Simulation summary

Compound  Space group  Case  Theory  Remark  Result  experiment
YAu6Zn6  Immm  -  DFT-r2SCAN  -  density of states at the Fermi level 0.30 per eV per atom  -
tetragonal AsAuO4  I-4, tetragonal  -  DFT-r2SCAN  signs depend on the cell's orientation  linear EO (Pockels) coefficient r51 4.11 pm/V; linear EO (Pockels) coefficient r41 -3.67 pm/V; linear EO (Pockels) coefficient r13 2.70 pm/V; linear EO (Pockels) coefficient r63 -1.90 pm/V  -
MgAg6Ge  P4/mmm  -  DFT-r2SCAN  -  average QTAIM atomic volume of Mg 6.2 Å³; average QTAIM atomic volume of Ag 19.2 Å³; average QTAIM atomic volume of Ge 18.1 Å³  -
orthorhombic Pb3S2Se2Sn  Cmmm, orthorhombic  pressure: 6 GPa  DFT-r2SCAN  -  longest Pb bond length in the first coordination shell 2.973 Å; volume change -8.843 %  -
rhombohedral Ba2LaO6Sb  R-3, rhombohedral  -  r²SCAN with spin–orbit coupling  -  valence-band spin splitting Δv 0.00 meV; valence-band spin-splitting constant 0.00 eV Å; spin splitting of the conduction band 0.00 meV; k-linear conduction-band spin-splitting coefficient 0.00 eV Å  -
tetragonal SbTiY  I4/mmm, tetragonal  -  DFT-r2SCAN  -  volume 23.9 Å³ per atom  -
monoclinic GaTe  C2/m  -  BLYP  it relaxed far from the starting structure  ω_max(Γ) with LO-TO splitting 252 cm-1  -
Rh6Ga5Ge  Cmmm  -  DFT-r2SCAN  -  Rh 4d partial density of states at the Fermi level per eV per Rh atom 0.44; Ga 4s partial density of states at the Fermi level per eV per Ga atom 0.085; Ga 4p partial density of states at the Fermi level per eV per Ga atom 0.14; Ge 4s partial density of states at the Fermi level per eV per Ge atom 0.15; Ge 4p partial density of states at the Fermi level per eV per Ge atom 0.16  -
thoreaulite (O6SnTa2)  -  pressure: 5 GPa  DFT-HSE06  -  computed energy band gap 2.99 eV  -
In2AlGa2P4As  Cm  -  DFT (LDA)  -  conduction-band effective mass 0.09 mₑ  -
rhombohedral SrHfO3 (strontium hafnate)  R3c, rhombohedral  lattice fixed to that of CaHfO3  DFT-r2SCAN  -  lowest Γ-point phonon frequency excluding acoustic modes (imaginary reported as negative) -82.54 cm-1; mean high-frequency relative permittivity 4.093; direction-averaged n(0) 2.023; birefringence Δn (ne − no) -0.001  -
AlSb  F-43m  -  r²SCAN+rVV10  -  computed minimum direct energy gap 2.10 eV  smallest direct gap 2.22 eV (zincblende, 298 K, electroreflectance)
C6H4Cl3CsN2O3  P21/m  (010) surface, ending in O over H, from the bulk band edges  DFT-HSE06  -  VBM depth below vacuum 6.34 eV  -
MgY3N  Pmmm  -  DFT-PBEsol  -  lowest Γ-point phonon frequency excluding acoustic modes (imaginary reported as negative) 106.1 cm-1; electron-phonon mass enhancement parameter λ 0.342; mean free path of electrons at 300 K 5.105 nm  -
FePtSi  P63/mmc  -  DFT-PBEsol  -  DOS within ~0.2 eV of EF 0.878 states/eV per atom; degree of spin polarisation around EF -61.24 %; highest spin magnetic moment among all atomic sites 2.407 μ_B  -
trigonal Pd3ScY2  P-3m1, trigonal  -  DFT-r2SCAN  -  perceptual lightness L* 75; a* 6; b* value 18; CIE 1976 a,b chroma 19  -
orthorhombic Pd3Rb2Se4  Fddd, orthorhombic  -  r²SCAN+rVV10  -  energy separation ΔE to the next valence band 0.00 eV  -
trigonal GeO6SrTe  P312, trigonal  -  DFT-r2SCAN  -  ion-clamped dielectric constant 3.22; phonon contribution to the static permittivity 5.81; index of refraction 1.79; birefringence 0.155; reflectance in the transparent region below the gap 0.081; electronic polarizability 12.3 Å³ per formula unit  -
tetragonal CoPdPtV  I-4m2, tetragonal  -  r²SCAN with spin–orbit coupling  -  local orbital moment on Pt for spin quantisation along the c axis 0.031 μ_B  -
tetragonal Ge2Rh2Y  P4/nmm, tetragonal  -  DFT-r2SCAN  -  absorption cross section per particle volume (C_abs/V) for a small sphere immersed in water, 400 to 700 nm 22 μm²/μm³; absorption cross section per particle volume (C_abs/V) for a small sphere immersed in water, 700 to 1350 nm 6.1 μm²/μm³  -
cubic As2Ca4Se  Fd-3m, cubic  -  r²SCAN+rVV10  -  EFG Vzz (Ca) -1.41 ×10²¹ V/m²; asymmetry parameter η of the Ca EFG tensor 0.00; abs(CQ) for Ca 1.39 MHz; highest Ca NQR frequency 0.298 MHz; EFG Vzz (As) -6.54 ×10²¹ V/m²; asymmetry parameter η of the As EFG tensor 0.00  -
monoclinic Cu2SSiTe3Zn  Cm, monoclinic  -  r²SCAN with spin–orbit coupling  -  valence-band spin splitting Δv 25 meV; valence-band spin-splitting constant 0.43 eV Å; spin splitting of the conduction band 16 meV; k-linear conduction-band spin-splitting coefficient 0.51 eV Å  -
orthorhombic ordered In0.25Al0.75P  Amm2, orthorhombic  biaxial ε∥ = -2%, (100) plane  DFT-PBEsol  doubtful  mean high-frequency relative permittivity 8.898; direction-averaged n(0) 2.983  -
tetragonal Au8Pt4Y  I4/mmm, tetragonal  -  DFT-r2SCAN  -  absorption cross section per particle volume (C_abs/V) for a small sphere immersed in water, 400 to 700 nm 18 μm²/μm³; absorption cross section per particle volume (C_abs/V) for a small sphere immersed in water, 700 to 1350 nm 5.5 μm²/μm³  -